Calculations on triclinic C₁₁H₁₁BrO₂ [P-1, no. 2] with r2SCAN+rVV10 yield a minimum carbon–hydrogen bond distance d_min of 1.08 Å, a minimum carbon–oxygen bond distance d_min of 1.22 Å, a NN C–C separation of 1.34 Å and a minimum carbon–bromine bond distance d_min of 2.00 Å.